Simulation summary

As₄Fe (C2/m); DFT (LDA); density of states within about 0.2 eV of the Fermi level 0.122 states/eV per atom
V5Al (Cmmm), (100) surface, 4.3 Å film; BEEF-vdW; density of states within about 0.2 eV of the Fermi level 1.262 states/eV per atom
Sc2LiGa2 (P4/mbm); SCAN; density of states within about 0.2 eV of the Fermi level 0.719 states/eV per atom
Fe2CuAl3 (P4/mmm); DFT-r2SCAN; density of states within about 0.2 eV of the Fermi level 0.682 states/eV per atom
PtSbTe (Pmn2₁); HSEsol; density of states within about 0.2 eV of the Fermi level 0.427 states/eV per atom
titanium phosphide (TiP) (R3m); DFT-HSE06; density of states within about 0.2 eV of the Fermi level 0.219 states/eV per atom; mean Fermi velocity 2.853 10⁵ m/s
Pd₆Si (P4/mmm); DFT (LDA); density of states within about 0.2 eV of the Fermi level 0.607 states/eV per atom
NiTi₂ (I4/mcm), lattice fixed to that of Hf₂Ni; DFT (LDA); density of states within about 0.2 eV of the Fermi level 1.895 states/eV per atom
Ir₃Ni (Pm-3m); MN15-L (remark: doubtful); density of states within about 0.2 eV of the Fermi level 0.815 states/eV per atom
AgLuZn (P-62m); HISS (remark: doubtful); density of states within about 0.2 eV of the Fermi level 0.460 states/eV per atom
C₃HfZr₂(110) surface (I4/mmm), 9.3 Å thick layer; r²SCAN+D3(BJ)+SOC; density of states within about 0.2 eV of the Fermi level 0.148 states/eV per atom
HfSe₂Te₂Ti (Pm); BEEF-vdW; density of states within about 0.2 eV of the Fermi level 0.325 states/eV per atom
NiCuZn2Se4 (I-42m); DFT (LDA); density of states within about 0.2 eV of the Fermi level 0.635 states/eV per atom
ordered Hf₀.₇₅Ti₀.₂₅N (Pmm2); DFT (LDA); density of states within about 0.2 eV of the Fermi level 0.295 states/eV per atom
CrNi₃ (Pmmm); TM; density of states within about 0.2 eV of the Fermi level 1.160 states/eV per atom; mean Fermi velocity 2.578 10⁵ m/s; spin polarisation near the Fermi level 18.18 %; largest spin moment on one atom 0.755 μB
Fe₆GeIn (P4/mmm), shear strain of +4.5% between the [110] and [001] directions; DFT-r2SCAN; density of states within about 0.2 eV of the Fermi level 0.426 states/eV per atom; spin polarisation near the Fermi level 0.63 %; largest spin moment on one atom 2.640 μB
B19 PtV (Pmma), at a pressure of 10 GPa; TPSS; density of states within about 0.2 eV of the Fermi level 0.949 states/eV per atom; mean Fermi velocity 3.318 10⁵ m/s
TlCuF3 (Pm-3m); r²SCAN+rVV10; density of states within about 0.2 eV of the Fermi level 0.204 states/eV per atom; spin polarisation near the Fermi level -100 %; largest spin moment on one atom 0.776 μB
GaNi₂Sc₃ (P4/mmm); vdW-DF-cx; density of states within about 0.2 eV of the Fermi level 0.668 states/eV per atom
Au₂CoZn₅(100) surface (I4/mmm), 3.9 Å thick layer; DFT-HSE06; density of states within about 0.2 eV of the Fermi level 0.297 states/eV per atom
LaIr2SnSb (P4/nmm), (100) surface, 4.4 Å film; TM (remark: doubtful); density of states within about 0.2 eV of the Fermi level 0.480 states/eV per atom
AgAl₂V (P4/mmm); WC; density of states within about 0.2 eV of the Fermi level 0.408 states/eV per atom
Al₂CoIr₂ (I4/mmm); DFT-PBEsol; density of states within about 0.2 eV of the Fermi level 0.797 states/eV per atom; spin polarisation near the Fermi level -35.16 %; largest spin moment on one atom 1.961 μB
S₄VW (Amm2), lattice fixed to that of NbWS₄; r²SCAN+rVV10; density of states within about 0.2 eV of the Fermi level 0.235 states/eV per atom; spin polarisation near the Fermi level -48.77 %; largest spin moment on one atom 1.049 μB